Simulation summary

| Crystal | Space group | Method | Result |
|---|---|---|---|
| ordered Sn₀.₅Ge₀.₅ | P3m1 | DFT (LDA) | volume of the conventional unit cell (4 atoms) 89.57 Å³ |
| Cu₃InO₂ | P2 | MACE-MPA-0 (machine-learned potential) | volume of the conventional unit cell 186.5 Å³; number of atoms in the cell 12; volume per atom 15.54 Å³ |